Simulation summary

## VAgRb2Se4 (Ibam)
DFT-HSE06 results
calculated band-gap energy: 1.58 eV

## Cd2ZnSTe2 (Imm2)
DFT-HSE06 results
calculated band-gap energy: 1.44 eV